DFT results

Task: estimate the r2SCAN with HSE06 band edges result for interstitial O in Cd4OS3 [Pmn21].
Answer: ZPL position for electron capture by a center of charge +1 0.91 eV, reorganization energy for electron capture by the q = +1 defect 0.59 eV, mean phonon energy of the q → q − 1 electron-capture transition with q = +1 53 meV and classical electron capture barrier ΔE<sub>b</sub> (initial charge +1) 0.04 eV